Computed values

We ran G₀W₀@r²SCAN on Ga2GeTe (space group I-42d) (start: r²SCAN) and found that its minimum direct band gap Eg (G0W0 on r2SCAN) is 1.06 eV and its lowest direct bandgap relative to the fundamental bandgap (one-shot GW from r2SCAN) is 0.00 eV.
When SnGe2Si (space group I-42d) (start: r²SCAN) is calculated with G₀W₀@r²SCAN, the minimum direct band gap Eg (G0W0 on r2SCAN) is 1.13 eV and the lowest direct bandgap relative to the fundamental bandgap (one-shot GW from r2SCAN) is 0.11 eV.
We ran G₀W₀@r²SCAN on SrNb2O4 (space group Pmmn) (start: r²SCAN) and found that its minimum direct band gap Eg (G0W0 on r2SCAN) is 2.20 eV and its lowest direct bandgap relative to the fundamental bandgap (one-shot GW from r2SCAN) is 0.35 eV.
When SiC (space group R3m) (start: r²SCAN) is calculated with G₀W₀@r²SCAN, the minimum direct band gap Eg (G0W0 on r2SCAN) is 4.55 eV and the lowest direct bandgap relative to the fundamental bandgap (one-shot GW from r2SCAN) is 1.31 eV. In experiments on SiC (cubic, F-43m), the smallest direct gap is 6.0 eV (300 K).
We ran G₀W₀@r²SCAN on LiCu2VSe4 (lithium copper vanadium selenide) (space group P-42m) (start: r²SCAN) and found that its minimum direct band gap Eg (G0W0 on r2SCAN) is 1.69 eV and its lowest direct bandgap relative to the fundamental bandgap (one-shot GW from r2SCAN) is 0.17 eV.